DFT results

NiSnGe [F-43m] | r²SCAN | plasma frequency ω_p: 6.25 eV | Fermi velocity v_F (rms): 8.61 ×10⁵ m/s | electrical resistivity times electron MFP: 11.4 ×10⁻¹⁶ Ω m²